MgInAlF6 (P312, No. 149) / r²SCAN / band gap's slope at 300 K (by vibrations at a fixed lattice): -1.89 meV/K / band gap's zero point shift (by vibrations at a fixed lattice): -613 meV / band gap's shift at 300 K (by vibrations at a fixed lattice): -1019 meV
scheelite-type strontium molybdate / r²SCAN / band gap's slope at 300 K: -1.12 meV/K / band gap's zero point shift: -635 meV / band gap's shift at 300 K: -830 meV / band gap's change from 0 to 300 K: -195 meV / mean electronic permittivity: 3.50
lithium hexafluorohafnate (P-31m, No. 162) / r²SCAN / band gap's slope at 300 K (by thermal expansion): -0.06 meV/K / band gap's zero point shift (by thermal expansion): -9 meV / band gap's shift at 300 K (by thermal expansion): -20 meV
lanthanum vanadate (P4/nbm, No. 125) / r²SCAN / band gap's slope at 300 K (by vibrations at a fixed lattice): -0.86 meV/K / band gap's zero point shift (by vibrations at a fixed lattice): -493 meV / band gap's shift at 300 K (by vibrations at a fixed lattice): -641 meV
SrSiO3 (P-1) / r²SCAN / band gap's slope at 300 K (by vibrations at a fixed lattice): -1.23 meV/K / band gap's zero point shift (by vibrations at a fixed lattice): -661 meV / band gap's shift at 300 K (by vibrations at a fixed lattice): -888 meV